Calculated properties

compound & symmetry & theory & refractive index at long wavelengths & electronic permittivity & refractive index at 589 nm & onset of direct absorption at 1 per μm [eV] & calculated onset above band gap [eV] & onset of direct absorption at 10 per μm [eV] \\
\hline
LiBa4Pa3S12 & Im-3m & r²SCAN+rVV10 shifted to the HSE06 gap & 2.47 & 6.12 & 2.73 & 2.70 & 0.02 & 2.76 \\